Calculated properties

LaZnSi in P63/mmc, #194; r²SCAN; conventional cell volume (6 atoms): 135.2 Å³
InGa2As3 in Imm2, #44; PET-MAD-S 1.6+D3(BJ) (machine-learned potential); unit cell volume (12 atoms): 290.4 Å³; volume per atom: 24.20 Å³
MnFeNi4Ga2 in R-3m; r²SCAN; conventional cell volume (hexagonal axes): 283.7 Å³; number of formula units Z: 3; volume per atom: 11.82 Å³
trigonal Se in P3221, #154; LDA; volume of the unit cell (3 atoms): 69.04 Å³
LiYZn17 in R3m, #160; r²SCAN; unit cell volume (hexagonal axes): 873.2 Å³; number of formula units Z: 3; volume per atom: 15.32 Å³
ZrSiO4 in I41/amd, #141; PBE; volume of the conventional unit cell: 268.8 Å³; number of formula units Z: 4
AgScSe2 in P3m1, #156; PBEsol; unit-cell volume (Z = 1): 91.93 Å³
La2NiAg in R3m, #160; r²SCAN; unit cell volume (hexagonal axes, Z = 3): 334.2 Å³